Calculated properties

Q: What does BEEF-vdW give for SnSiC2 in Cm?
A: The mean density of states in a window of roughly ±0.4 eV centred on E$_F$ is 0.052 states/eV per atom.